Simulation summary

We ran r2SCAN on Ca2(CO3)F2 (space group Pbcn) and found that its field gradient Vzz (Ca) is -2.36 ×10²¹ V/m², its field gradient's asymmetry (Ca) is 0.43, its quadrupole coupling size (Ca) is 2.33 MHz, its highest NQR line (Ca) is 0.490 MHz, its field gradient Vzz (C) is 3.16 ×10²¹ V/m² and its field gradient's asymmetry (C) is 0.02.
When Sc8CP3Te4 (space group R-3m) is calculated with r2SCAN, the field gradient Vzz (C) is 0.06 ×10²¹ V/m², the field gradient's asymmetry (C) is 0.00, the field gradient Vzz (P) is -0.45 ×10²¹ V/m² and the field gradient's asymmetry (P) is 0.91.